crystal  space group  case  theory  result  lab value
Au<sub>2</sub>CsK  C2/c  -  r²SCAN  D<sub>calc</sub> 6.48 g/cc; decomposition energy (negative if stable) 28 meV per atom; atomization energy per atom 2.42 eV atom⁻¹  -
AgNCO  R3m  -  r²SCAN  volume 14.8 Å3/atom  -
Ga2AlN3  P3m1  P3m1 order with 33% unlike pairs  PET-OMAD-S (machine-learned potential)  volume 11.1 Å3/atom  -
hexagonal BiK<sub>3</sub>  P6<sub>3</sub>/mmc  -  r2SCAN+rVV10  ΔE<sub>f</sub> -0.51 eV atom⁻¹  formation enthalpy = -226.5 kJ/mol